Sc2InS (space group R3m) | r²SCAN | average interband ε₂ between 800 and 2500 nm: 25
tetragonal TiGaAl2 (space group I4/mmm, No. 139) | r²SCAN | average interband ε₂ between 800 and 2500 nm: 15
tetragonal Y3NbRu4 (space group P4/mmm, No. 123) | r²SCAN | average interband ε₂ between 800 and 2500 nm: 31
tetragonal Ti5InBi2 (space group I4/mcm, No. 140) | r²SCAN | average interband ε₂ between 800 and 2500 nm: 35
rhombohedral PdCu (space group R-3m, No. 166) | r²SCAN | average interband ε₂ between 800 and 2500 nm: 29
tetragonal ordered YZn2Ga0.5Al1.5 (space group P-4m2, No. 115) | r²SCAN | average interband ε₂ between 800 and 2500 nm: 25
tetragonal BaGaAl3 (space group I4mm, No. 107) | r²SCAN | average interband ε₂ between 800 and 2500 nm: 24
orthorhombic Sc6Ni5Ge (space group Cmmm, No. 65) | r²SCAN | average interband ε₂ between 800 and 2500 nm: 22
tetragonal MgCu4Al3 (space group P4/mmm, No. 123) | r²SCAN | average interband ε₂ between 800 and 2500 nm: 27
HfAgGe (space group I4/mmm) | r²SCAN | average interband ε₂ between 800 and 2500 nm: 24
La2Pd3AlSi4 (space group P-4m2) | r²SCAN | average interband ε₂ between 800 and 2500 nm: 23
orthorhombic La5RuSn2 (space group Pbam, No. 55) | r²SCAN | average interband ε₂ between 800 and 2500 nm: 26
orthorhombic La3Cu4Ge4 (space group Immm, No. 71) | r²SCAN | average interband ε₂ between 800 and 2500 nm: 16
hexagonal NbVB4 (space group P6/mmm, No. 191) | r²SCAN | average interband ε₂ between 800 and 2500 nm: 51
orthorhombic MoGaB (space group Cmcm, No. 63) | r²SCAN | average interband ε₂ between 800 and 2500 nm: 20
rhombohedral Mg12RuIn6 (space group R-3, No. 148) | r²SCAN | average interband ε₂ between 800 and 2500 nm: 75
Y6Bi2SbSe3 (space group C2/m) | r2SCAN+rVV10 | average interband ε₂ between 800 and 2500 nm: 8.2
orthorhombic Ba3Pd4Bi4 (space group Pmmm, No. 47) | r2SCAN+rVV10 | average interband ε₂ between 800 and 2500 nm: 15
tetragonal MoFe2GaN (space group P4/mmm, No. 123) | r²SCAN | average interband ε₂ between 800 and 2500 nm: 29
Ti4ZnC2S (space group P-6m2) | r²SCAN | average interband ε₂ between 800 and 2500 nm: 32
rhombohedral PaHSeCl (space group R3m, No. 160) | r2SCAN+rVV10 | average interband ε₂ between 800 and 2500 nm: 2.5
tetragonal Rh4Zn3Ge (space group I4/mmm, No. 139) | r²SCAN | average interband ε₂ between 800 and 2500 nm: 15
monoclinic Y4PtAsS2 (space group P2/m, No. 10) | r²SCAN | average interband ε₂ between 800 and 2500 nm: 18
tetragonal La4IrAg3 (space group P4/mmm, No. 123) | r²SCAN | average interband ε₂ between 800 and 2500 nm: 31